Calculated properties

Formula  Space group  Method  Result
tetragonal Pb4HgS4Te  I4/m  r2SCAN meta-GGA  conventional cell volume (Z = 2) 544.6 Å³
monoclinic NbVRu  Cm  DFT (PBEsol)  unit cell volume 87.72 Å³; number of atoms in the cell 6
ScAl3N4  P3m1  DFT (PBE)  unit-cell volume 92.66 Å³; number of formula units Z 1
monoclinic LiSr8Cu15O16  C2/m  HSE06 hybrid DFT  conventional cell volume 1179 Å³; number of formula units Z 2
tetragonal LuFe2CoC  P4/mmm  SevenNet-l3i5 (machine-learned potential)  volume of the conventional unit cell 58.83 Å³; number of atoms in the cell 5; volume per atom 11.77 Å³
tetragonal Pb4SnSe5  I4/mmm  PET-MAD-S 1.6 (machine-learned potential)  conventional cell volume (Z = 2) 583.5 Å³
SiCl4  I-43m  rVV10  unit cell volume (10 atoms) 316.9 Å³; volume per atom 31.69 Å³
cubic Co3IrC  Pm-3m  DFT (PBE)  unit cell volume (Z = 1) 54.03 Å³
Sr7CoTi6Ir2O24  P1  HSE06 hybrid DFT  volume of the unit cell 475.2 Å³; number of formula units Z 1; volume per atom 11.88 Å³
monoclinic ScTiCu2Si2  P21/m  r2SCAN meta-GGA  cell volume V 175.0 Å³; number of formula units Z 2
hexagonal CdPb  P-6m2  DFT (PBEsol)  volume of the conventional unit cell 52.20 Å³; number of atoms in the cell 2
BaHN  I4mm  AM05  volume of the unit cell (Z = 2) 103.4 Å³; volume per atom 17.23 Å³
trigonal PbSiC2  P3m1  r2SCAN+rVV10  unit cell volume 55.88 Å³; number of formula units Z 1
orthorhombic AlAsO4  Cmmm  r2SCAN meta-GGA  cell volume V (12 atoms) 107.4 Å³
AgAuIn4  P4/mmm  DFT (PBEsol)  cell volume (6 atoms) 140.4 Å³
cubic Ca2NiRhH6  Fm-3m  r2SCAN meta-GGA  cell volume V 364.0 Å³; number of atoms in the cell 40